DFT results

[r2SCAN] TiV2Ga (Cmcm, no. 63): titanium electric field gradient (Vzz) = 3.03 ×10²¹ V/m², titanium electric field gradient (EFG) asymmetry parameter = 0.36, size of the Ti NMR quadrupolar coupling CQ = 18.1 MHz, highest pure quadrupole resonance frequency of titanium = 3.83 MHz, gallium electric field gradient (Vzz) = 7.39 ×10²¹ V/m², gallium electric field gradient (EFG) asymmetry parameter = 0.01
[r2SCAN+U] AgCuRuO4 (Imma, no. 74): silver electric field gradient (Vzz) = -4.94 ×10²¹ V/m², silver electric field gradient (EFG) asymmetry parameter = 0.69, copper electric field gradient (Vzz) = -10.1 ×10²¹ V/m², copper electric field gradient (EFG) asymmetry parameter = 0.42, size of the Cu NMR quadrupolar coupling CQ = 53.8 MHz, highest pure quadrupole resonance frequency of copper = 27.7 MHz
[r2SCAN] lanthanum tristannide (P63/mmc, no. 194): lanthanum electric field gradient (Vzz) = 6.23 ×10²¹ V/m², lanthanum electric field gradient (EFG) asymmetry parameter = 0.00, size of the La NMR quadrupolar coupling CQ = 31.0 MHz, highest pure quadrupole resonance frequency of lanthanum = 6.65 MHz, tin electric field gradient (Vzz) = -10.7 ×10²¹ V/m², tin electric field gradient (EFG) asymmetry parameter = 0.29
[r2SCAN+U] Hg3MoSe2F6 (P-1): molybdenum electric field gradient (Vzz) = -14.5 ×10²¹ V/m², molybdenum electric field gradient (EFG) asymmetry parameter = 0.15, size of the Mo NMR quadrupolar coupling CQ = 7.72 MHz, highest pure quadrupole resonance frequency of molybdenum = 2.30 MHz, selenium electric field gradient (Vzz) = -14.0 ×10²¹ V/m², selenium electric field gradient (EFG) asymmetry parameter = 0.62
[r2SCAN+rVV10] CsNiPuS3 (Cmcm): cesium electric field gradient (Vzz) = 7.44 ×10²¹ V/m², cesium electric field gradient (EFG) asymmetry parameter = 0.62, size of the Cs NMR quadrupolar coupling CQ = 0.617 MHz, highest pure quadrupole resonance frequency of cesium = 0.127 MHz, nickel electric field gradient (Vzz) = -11.0 ×10²¹ V/m², nickel electric field gradient (EFG) asymmetry parameter = 0.30
[r2SCAN] Hg3RuF6 (P-31m, no. 162): fluorine electric field gradient (Vzz) = 13.5 ×10²¹ V/m², fluorine electric field gradient (EFG) asymmetry parameter = 0.08
[r2SCAN+rVV10] MnTi4Te8 (C2/m): manganese electric field gradient (Vzz) = -2.11 ×10²¹ V/m², manganese electric field gradient (EFG) asymmetry parameter = 0.20, size of the Mn NMR quadrupolar coupling CQ = 16.8 MHz, highest pure quadrupole resonance frequency of manganese = 5.00 MHz
[r2SCAN+rVV10] La8Bi4SbTe3 (R-3m): antimony electric field gradient (Vzz) = -1.83 ×10²¹ V/m², antimony electric field gradient (EFG) asymmetry parameter = 0.00, size of the Sb NMR quadrupolar coupling CQ = 24.1 MHz, highest pure quadrupole resonance frequency of antimony = 7.22 MHz, tellurium electric field gradient (Vzz) = 1.86 ×10²¹ V/m², tellurium electric field gradient (EFG) asymmetry parameter = 0.74
[r2SCAN+rVV10] SrPd2Bi2 (C2/m): strontium electric field gradient (Vzz) = -4.09 ×10²¹ V/m², strontium electric field gradient (EFG) asymmetry parameter = 0.47, size of the Sr NMR quadrupolar coupling CQ = 30.2 MHz, highest pure quadrupole resonance frequency of strontium = 4.94 MHz, palladium electric field gradient (Vzz) = -3.31 ×10²¹ V/m², palladium electric field gradient (EFG) asymmetry parameter = 0.34
[r2SCAN+rVV10] nickel thiophosphate (R-3, no. 148): nickel electric field gradient (Vzz) = 0.37 ×10²¹ V/m², nickel electric field gradient (EFG) asymmetry parameter = 0.51, size of the Ni NMR quadrupolar coupling CQ = 1.44 MHz, highest pure quadrupole resonance frequency of nickel = 0.751 MHz, phosphorus electric field gradient (Vzz) = -1.38 ×10²¹ V/m², phosphorus electric field gradient (EFG) asymmetry parameter = 0.01
[r2SCAN+rVV10] BaIn2SnBr6 (R3, no. 146): barium electric field gradient (Vzz) = 4.33 ×10²¹ V/m², barium electric field gradient (EFG) asymmetry parameter = 0.00, size of the Ba NMR quadrupolar coupling CQ = 24.7 MHz, highest pure quadrupole resonance frequency of barium = 12.3 MHz, tin electric field gradient (Vzz) = -4.22 ×10²¹ V/m², tin electric field gradient (EFG) asymmetry parameter = 0.00
[r2SCAN+rVV10] K5LiBr6 (C2/m, no. 12): lithium electric field gradient (Vzz) = -0.012 ×10²¹ V/m², lithium electric field gradient (EFG) asymmetry parameter = 0.13, size of the Li NMR quadrupolar coupling CQ = 0.012 MHz, highest pure quadrupole resonance frequency of lithium = 0.006 MHz
[r2SCAN] YPd4Au3 (Pmma, no. 51): yttrium electric field gradient (Vzz) = -1.21 ×10²¹ V/m², yttrium electric field gradient (EFG) asymmetry parameter = 0.01
[r2SCAN+rVV10] La5Bi4Te (Immm, no. 71): tellurium electric field gradient (Vzz) = 2.00 ×10²¹ V/m², tellurium electric field gradient (EFG) asymmetry parameter = 0.32
[r2SCAN] Hf3Zr3CoAs2 (P-62m, no. 189): arsenic electric field gradient (Vzz) = -2.79 ×10²¹ V/m², arsenic electric field gradient (EFG) asymmetry parameter = 0.00, size of the As NMR quadrupolar coupling CQ = 21.0 MHz, highest pure quadrupole resonance frequency of arsenic = 10.5 MHz
[r2SCAN] ZrAsH (P-6m2, no. 187): zirconium electric field gradient (Vzz) = -1.07 ×10²¹ V/m², zirconium electric field gradient (EFG) asymmetry parameter = 0.00, size of the Zr NMR quadrupolar coupling CQ = 4.55 MHz, highest pure quadrupole resonance frequency of zirconium = 1.36 MHz, arsenic electric field gradient (Vzz) = 1.45 ×10²¹ V/m², arsenic electric field gradient (EFG) asymmetry parameter = 0.00
[r2SCAN+rVV10] CsSbBr6 (C2/m): cesium electric field gradient (Vzz) = 5.91 ×10²¹ V/m², cesium electric field gradient (EFG) asymmetry parameter = 0.42, size of the Cs NMR quadrupolar coupling CQ = 0.490 MHz, highest pure quadrupole resonance frequency of cesium = 0.103 MHz, antimony electric field gradient (Vzz) = 2.68 ×10²¹ V/m², antimony electric field gradient (EFG) asymmetry parameter = 0.10
[r2SCAN+U] Na2Ti3Cl8 (C2/m, no. 12): sodium electric field gradient (Vzz) = -0.46 ×10²¹ V/m², sodium electric field gradient (EFG) asymmetry parameter = 0.14, size of the Na NMR quadrupolar coupling CQ = 1.17 MHz, highest pure quadrupole resonance frequency of sodium = 0.585 MHz
[r2SCAN] SrY3S4 (Cmmm, no. 65): strontium electric field gradient (Vzz) = 0.80 ×10²¹ V/m², strontium electric field gradient (EFG) asymmetry parameter = 0.76, size of the Sr NMR quadrupolar coupling CQ = 5.88 MHz, highest pure quadrupole resonance frequency of strontium = 0.933 MHz
[r2SCAN+rVV10] CaSn3Se4 (Cmmm, no. 65): calcium electric field gradient (Vzz) = -0.08 ×10²¹ V/m², size of the Ca NMR quadrupolar coupling CQ = 0.081 MHz, highest pure quadrupole resonance frequency of calcium = 0.017 MHz
[r2SCAN+rVV10] CsSnPS4 (Pnma, no. 62): cesium electric field gradient (Vzz) = 6.34 ×10²¹ V/m², cesium electric field gradient (EFG) asymmetry parameter = 0.75, size of the Cs NMR quadrupolar coupling CQ = 0.526 MHz, highest pure quadrupole resonance frequency of cesium = 0.106 MHz, tin electric field gradient (Vzz) = 10.1 ×10²¹ V/m², tin electric field gradient (EFG) asymmetry parameter = 0.51
[r2SCAN] EuZrSi3O9 (P-6c2, no. 188): europium electric field gradient (Vzz) = 14.5 ×10²¹ V/m², europium electric field gradient (EFG) asymmetry parameter = 0.00, size of the Eu NMR quadrupolar coupling CQ = 318 MHz, highest pure quadrupole resonance frequency of europium = 95.3 MHz, zirconium electric field gradient (Vzz) = 0.77 ×10²¹ V/m², zirconium electric field gradient (EFG) asymmetry parameter = 0.00
[r2SCAN] Co3Ni2Pt2 (C2/m, no. 12): nickel electric field gradient (Vzz) = -0.65 ×10²¹ V/m², size of the Ni NMR quadrupolar coupling CQ = 2.56 MHz, highest pure quadrupole resonance frequency of nickel = 1.47 MHz
[r2SCAN] TmFe2Si2 (I4/mmm, no. 139): iron electric field gradient (Vzz) = -0.76 ×10²¹ V/m², iron electric field gradient (EFG) asymmetry parameter = 0.00, silicon electric field gradient (Vzz) = 1.17 ×10²¹ V/m², silicon electric field gradient (EFG) asymmetry parameter = 0.00
[r2SCAN] YRh2P (Cmcm, no. 63): yttrium electric field gradient (Vzz) = -3.35 ×10²¹ V/m², yttrium electric field gradient (EFG) asymmetry parameter = 0.50, phosphorus electric field gradient (Vzz) = -4.11 ×10²¹ V/m², phosphorus electric field gradient (EFG) asymmetry parameter = 0.01
[r2SCAN+rVV10] CsHoCoSe3 (Cmcm, no. 63): cesium electric field gradient (Vzz) = 6.08 ×10²¹ V/m², cesium electric field gradient (EFG) asymmetry parameter = 0.62, size of the Cs NMR quadrupolar coupling CQ = 0.504 MHz, highest pure quadrupole resonance frequency of cesium = 0.104 MHz, cobalt electric field gradient (Vzz) = -1.32 ×10²¹ V/m², cobalt electric field gradient (EFG) asymmetry parameter = 0.95
[r2SCAN+U] Eu2UF8 (I4/mmm, no. 139): europium electric field gradient (Vzz) = 4.43 ×10²¹ V/m², europium electric field gradient (EFG) asymmetry parameter = 0.00, size of the Eu NMR quadrupolar coupling CQ = 96.8 MHz, highest pure quadrupole resonance frequency of europium = 29.0 MHz, fluorine electric field gradient (Vzz) = -2.73 ×10²¹ V/m², fluorine electric field gradient (EFG) asymmetry parameter = 0.45
[r2SCAN] LaRh2O5 (Pnma, no. 62): lanthanum electric field gradient (Vzz) = 8.19 ×10²¹ V/m², lanthanum electric field gradient (EFG) asymmetry parameter = 0.70, size of the La NMR quadrupolar coupling CQ = 40.8 MHz, highest pure quadrupole resonance frequency of lanthanum = 8.29 MHz, rhodium electric field gradient (Vzz) = -4.23 ×10²¹ V/m², rhodium electric field gradient (EFG) asymmetry parameter = 0.72
[r2SCAN+rVV10] Fr2Cd2Te2S (C2/m, no. 12): francium electric field gradient (Vzz) = 13.2 ×10²¹ V/m², francium electric field gradient (EFG) asymmetry parameter = 0.54, cadmium electric field gradient (Vzz) = -4.49 ×10²¹ V/m², cadmium electric field gradient (EFG) asymmetry parameter = 0.78, tellurium electric field gradient (Vzz) = -12.9 ×10²¹ V/m², tellurium electric field gradient (EFG) asymmetry parameter = 0.88
[r2SCAN] NdAgAs2 (P4/nmm, no. 129): silver electric field gradient (Vzz) = 0.27 ×10²¹ V/m², silver electric field gradient (EFG) asymmetry parameter = 0.00
[r2SCAN] PtZn2 (Immm): zinc electric field gradient (Vzz) = 2.60 ×10²¹ V/m², zinc electric field gradient (EFG) asymmetry parameter = 0.32, size of the Zn NMR quadrupolar coupling CQ = 7.66 MHz, highest pure quadrupole resonance frequency of zinc = 2.25 MHz
[r2SCAN] Y6CN2S2 (C2/m): sulfur electric field gradient (Vzz) = 1.31 ×10²¹ V/m², sulfur electric field gradient (EFG) asymmetry parameter = 0.58, size of the S NMR quadrupolar coupling CQ = 2.19 MHz, highest pure quadrupole resonance frequency of sulfur = 1.16 MHz